First-principles data

[optB86b-vdW] trigonal cesium potassium antimonide (Cs₂K₇Sb₃) (P3̄m1): magnetic moment = 0.00 μB/formula unit